DFT-r2SCAN run on Y2Rh3Al9 [Cmcm] finished: energy above hull = 0.0 meV/atom, cohesive energy = 4.96 eV/atom, states at Fermi level = 0.33 per eV per atom, unenhanced Sommerfeld coefficient = 10.9 mJ/(mol K²), density = 5.23 g/cm³
PBEsol+DMFT run on TaHfWMo [P4mm] finished: electronic heat capacity coefficient γ = 11.864 mJ/(mol K²)
DFT-r2SCAN run on La3Co4Sn4 [I-43m] finished: energy above hull = 170 meV/atom, cohesive energy = 4.35 eV/atom, states at Fermi level = 0.43 per eV per atom, unenhanced Sommerfeld coefficient = 11.1 mJ/(mol K²), density = 7.65 g/cm³, formation energy with spin-orbit coupling = -0.379 eV/atom
r2SCAN+rVV10 run on amorphous Si0.76H0.24 (density 2.329 g/cm³) (remark: a learned potential made the glass) finished: vibrational entropy at 300 K = 2.06 k_B per atom, zero-point energy = 95.5 meV/atom
DFT-r2SCAN run on Sr6Sn5N2 [Pmmn] finished: energy above hull = 29 meV/atom, cohesive energy = 3.55 eV/atom, states at Fermi level = 0.13 per eV per atom, unenhanced Sommerfeld coefficient = 4.0 mJ/(mol K²), density = 4.92 g/cm³, formation energy with spin-orbit coupling = -0.735 eV/atom
PBEsol+DMFT run on Sc3NiZn2 [P-3m1] finished: electronic heat capacity coefficient γ = 10.422 mJ/(mol K²)
PBEsol+DMFT run on VWS2Te2 [P3m1] finished: electronic heat capacity coefficient γ = 25.440 mJ/(mol K²)
PBEsol+DMFT run on NiVO4 [C2/m] finished: electronic heat capacity coefficient γ = 18.372 mJ/(mol K²)
PET-MAD, harmonic, on a structure that the potential relaxed and DFT didn't run on Ta2MoC2 [P4/nmm] finished: ratio of the lowest phonon gap's upper edge to its lower (1 if there is no gap) by a learned potential = 2.03, zero-point energy by a learned potential = 58.5 meV per atom, vibrational entropy at 298 K by a learned potential = 125.5 J/(mol K)
DFT-r2SCAN run on Rb3AuSi4 [Pmmn] finished: vibrational entropy (50 K) = 69.6 J/(mol K), vibrational entropy (100 K) = 148.8 J/(mol K), vibrational entropy (200 K) = 255.2 J/(mol K), vibrational entropy (298 K) = 326.4 J/(mol K), vibrational entropy (600 K) = 460.8 J/(mol K), vibrational entropy (1000 K) = 561.6 J/(mol K)
DFT-r2SCAN run on Na2P2S6 [P2_1/m] finished: isochoric heat capacity (50 K) = 70 J/(mol K), isochoric heat capacity (100 K) = 130 J/(mol K), isochoric heat capacity (200 K) = 189 J/(mol K), isochoric heat capacity (298 K) = 214 J/(mol K), isochoric heat capacity (600 K) = 239 J/(mol K), isochoric heat capacity (1000 K) = 245 J/(mol K)
r2SCAN+rVV10 run on amorphous (Sc2O3)0.122(Al2O3)0.22(SiO2)0.658 (remark: a learned potential made the glass) finished: vibrational entropy at 300 K = 1.74 k_B per atom, zero-point energy = 94.7 meV/atom
PBEsol+DMFT run on Heusler NbCo2Al [Fm-3m] finished: electronic heat capacity coefficient γ = 27.020 mJ/(mol K²)
PBEsol+DMFT run on Nb3Mo2CrC4N2 [C2/m] (remark: not the ground state) finished: electronic heat capacity coefficient γ = 20.92 mJ/(mol K²)
PBEsol+DMFT run on AgCu2Cl4 [P-42m], at 1 GPa finished: electronic heat capacity coefficient γ = 31.710 mJ/(mol K²)
PBEsol+DMFT run on WCo4Al [P-3m1], (10-10) surface plane, 8.0 Å film finished: electronic heat capacity coefficient γ = 42.948 mJ/(mol K²)
Eliashberg theory (on r2SCAN's linear response, with PBEsol's spin-orbit correction) run on Au [Fm-3m] finished: Sommerfeld coefficient γ in r2SCAN, with any correction for spin-orbit coupling = 0.83 mJ/(mol K²), superconducting temperature by anisotropic Eliashberg theory in r2SCAN, with any correction for spin-orbit coupling = 0.0 K, electron-phonon coupling λ = 0.23, superconducting temperature by isotropic Eliashberg theory = 0.0 K, product of λ and the phonons' mean square energy in r2SCAN, with any correction for spin-orbit coupling = 22 meV², logarithmic mean energy of the phonons that couple in r2SCAN, with any correction for spin-orbit coupling = 8.4 meV; vs experiment: Sommerfeld coefficient 0.75 mJ/(mol K²) (fcc), electron–phonon coupling constant 0.13 (femtosecond pump-probe reflectivity)
PBEsol+DMFT run on Zr3V2C3N2 [I4/mmm] finished: electronic heat capacity coefficient γ = 16.14 mJ/(mol K²)
DFT-r2SCAN run on IrRu [Pmma] finished: mean linear thermal expansion coefficient at 300 K = 6.116 10⁻⁶/K, mean Grüneisen parameter at 300 K = 2.306, heat capacity at constant pressure at 300 K = 48.82 J/(mol K), entropy at 298.15 K = 63.42 J/(mol K)
r2SCAN+rVV10 run on Y8P3Te3Se [R-3m] finished: energy above hull = 53 meV/atom, cohesive energy = 5.40 eV/atom, states at Fermi level = 0.38 per eV per atom, unenhanced Sommerfeld coefficient = 13.5 mJ/(mol K²), density = 5.27 g/cm³, formation energy with spin-orbit coupling = -1.691 eV/atom
DFT-r2SCAN run on CsK4Pd3F12 [Im-3] finished: energy above hull = 72 meV/atom, cohesive energy = 3.59 eV/atom, states at Fermi level = 0.56 per eV per atom, unenhanced Sommerfeld coefficient = 26.4 mJ/(mol K²), density = 3.74 g/cm³
DFT-r2SCAN run on CaLa5Mg4 [P4/mmm] finished: energy above hull = 16 meV/atom, cohesive energy = 2.94 eV/atom, states at Fermi level = 0.84 per eV per atom, unenhanced Sommerfeld coefficient = 19.8 mJ/(mol K²), density = 4.13 g/cm³
DFT-r2SCAN run on ZrPd5In4 [P4/mmm] finished: energy above hull = 68 meV/atom, cohesive energy = 4.17 eV/atom, states at Fermi level = 0.39 per eV per atom, unenhanced Sommerfeld coefficient = 9.2 mJ/(mol K²), density = 10.08 g/cm³
DFT-r2SCAN run on tetragonal LaVO4 [I41/amd] finished: isochoric heat capacity (50 K) = 21.0 J/(mol K), isochoric heat capacity (100 K) = 55.2 J/(mol K), isochoric heat capacity (200 K) = 93.6 J/(mol K), isochoric heat capacity (298 K) = 112.8 J/(mol K), isochoric heat capacity (600 K) = 136.8 J/(mol K), isochoric heat capacity (1000 K) = 144.6 J/(mol K)